Formula	Symmetry	Functional	Result
NbTiCoSi2	I-4m2	PET-OMat-S (machine-learned potential)	cell volume V 145.5 Å³; number of formula units Z 2
rubidium cobalt hydride (Rb4CoH6)	#229	r2SCAN meta-GGA	unit cell volume (22 atoms) 530.2 Å³
palladium gold indium antimonide (PdAuIn4Sb4)	#21	DFT (PBE)	cell volume (Z = 2) 526.9 Å³; volume per atom 26.35 Å³
indium bismuth sulfide (InBiS)	#11	DFT (PBEsol)	volume of the unit cell 171.8 Å³; number of atoms in the cell 6
barium antimonide (BaSb)	#2	r2SCAN meta-GGA	cell volume 161.3 Å³; number of atoms in the cell 4; volume per atom 40.33 Å³
magnesium zinc aluminum oxide (MgZnAl4O8)	#38	DFT (PBEsol)	conventional cell volume 241.7 Å³; number of formula units Z 2; volume per atom 8.631 Å³
hexagonal delafossite CuScO2	-	r2SCAN meta-GGA	conventional cell volume (8 atoms) 101.7 Å³
manganese cobalt germanide (Mn4Co11Ge5)	#166	r2SCAN meta-GGA	unit-cell volume (hexagonal axes, 60 atoms) 691.2 Å³
A15 Nb3Al	-	PET-OMat (a learned potential that was trained on PBE), at its own relaxed structure and not DFT's	conventional cell volume (Z = 2) 141.7 Å³; volume per atom 17.71 Å³
lutetium scandium phosphide (LuSc2P3)	#164	r2SCAN meta-GGA	cell volume (6 atoms) 117.2 Å³; volume per atom 19.53 Å³
indium vanadium oxide (InV5O8)	#12	r2SCAN meta-GGA	unit cell volume (Z = 4) 714.6 Å³
InGaNAs	#156	PET-MAD-S 1.6+D3(BJ) (machine-learned potential)	unit cell volume (12 atoms) 224.0 Å³; volume per atom 18.66 Å³
Ca2SiO4	Fddd	rigid-ion Morse (force field)	unit-cell volume 749.8 Å³; number of formula units Z 8
hafnium tin oxide (Hf3SnO8)	#65	MACE-MPA-0 (machine-learned potential)	volume of the unit cell 263.5 Å³; number of formula units Z 2
MgAg2Zn intermetallic	#225	DFT (PBEsol)	cell volume 259.5 Å³; number of formula units Z 4; volume per atom 16.22 Å³
TaBSe	#63	r2SCAN meta-GGA	cell volume (12 atoms) 183.6 Å³; volume per atom 15.30 Å³
Ba4Sr2Ca3	P-1	r2SCAN meta-GGA	unit cell volume 1003 Å³; number of formula units Z 2
Hf2Au intermetallic	#139	vdW-DF3-opt2	unit cell volume 120.3 Å³; number of atoms in the cell 6
Li2DyIn intermetallic	#225	DFT (PBE)	volume of the conventional unit cell 338.9 Å³; number of atoms in the cell 16; volume per atom 21.18 Å³
TaNiGa intermetallic	#187	DFT (PBEsol)	cell volume (Z = 1) 41.82 Å³
LiNbO3-type LiUO3	-	r2SCAN meta-GGA	cell volume V (hexagonal axes, Z = 6) 383.1 Å³
BaSiH	#63	r2SCAN meta-GGA	unit cell volume (Z = 4) 286.3 Å³
CrRu8	I4/mmm	HSE06 hybrid DFT	cell volume V (Z = 2) 235.6 Å³
Mo16AgAu	C2/m	r2SCAN meta-GGA	volume of the conventional unit cell (Z = 2) 572.2 Å³